DFT results

Formula  Space group  Theory  Result
cubic Sr2OsH6  Fm-3m, cubic  r2SCAN+rVV10  unit cell volume (36 atoms) 435.6 Å³
FeSi-type RuGe  -  PET-MAD-S 1.6 (machine-learned potential)  unit cell volume 115.5 Å³; number of atoms in the cell 8; volume per atom 14.44 Å³
LuSF  P63/mmc  r2SCAN+rVV10  unit cell volume (12 atoms) 220.4 Å³
CsCo(SeO4)2  P-3  r2SCAN+U  unit cell volume (12 atoms) 197.0 Å³